DFT results

FePt4Pd4 (#139)
functional: EAM (force field)
volume of the conventional unit cell (18 atoms): 257.1 Å³

Ca2Rh (#139)
functional: LDA
volume of the conventional unit cell: 148.0 Å³
number of atoms in the cell: 6

K2PtCr9S16 (#2)
functional: r2SCAN
volume of the conventional unit cell: 525.6 Å³
number of formula units Z: 1
volume per atom: 18.77 Å³

Mn4Fe2PtNi3 (#99)
functional: PET-OMat-S (machine-learned potential)
volume of the conventional unit cell: 119.3 Å³
number of atoms in the cell: 10

NiRuSbO6 (#65)
functional: r²SCAN+U
volume of the conventional unit cell (Z = 4): 391.0 Å³

ZrCl4 (zirconium tetrachloride) (#13)
functional: PBE
volume of the conventional unit cell (10 atoms): 357.0 Å³

Ga3AlN3As (#6)
functional: PBEsol
volume of the conventional unit cell (8 atoms): 108.0 Å³

Al2Ru (P4/mmm)
functional: r²SCAN-L
volume of the conventional unit cell: 83.30 Å³
number of atoms in the cell: 6

Nb3Br8 (triniobium octabromide) (#166)
functional: RPBE
remark: it relaxed far from the starting structure
volume of the conventional unit cell (hexagonal axes, Z = 6): 2247 Å³

antifluorite lithium selenide
functional: PBE
volume of the conventional unit cell: 216.8 Å³
number of atoms in the cell: 12

Ti2SiGe (Amm2)
functional: optB88-vdW
volume of the conventional unit cell: 125.5 Å³
number of formula units Z: 2

La2Co2BC3 (#1)
functional: r2SCAN
volume of the conventional unit cell (Z = 1): 110.8 Å³
volume per atom: 13.85 Å³

ScRh6C2Te2 (#6)
functional: PBEsol
volume of the conventional unit cell (Z = 1): 165.8 Å³

Cd2ZnSeTe2 (#156)
functional: PET-OMat-S (machine-learned potential)
volume of the conventional unit cell (6 atoms): 191.4 Å³

Si (Pm-3m)
functional: r²SCAN+D3(BJ)
volume of the conventional unit cell: 15.91 Å³
number of atoms in the cell: 1

hexacelsian (barium aluminosilicate) (#147)
functional: PBEsol
volume of the conventional unit cell: 190.3 Å³
number of atoms in the cell: 13
volume per atom: 14.63 Å³